intermetallic LaCoAl2 (Cmcm) | r2SCAN | CIELAB lightness 77 | color coordinate a* 1 | CIELAB b* (+ yellow, − blue) 1 | chroma C* 2